Calculated properties

We ran r2SCAN meta-GGA on monoclinic Ga4As3P (space group Cm, monoclinic) and found that its mean As–neighbor distance (4 nearest neighbors) is 2.443 angstrom and its mean P–neighbor distance (4 nearest neighbors) is 2.390 angstrom.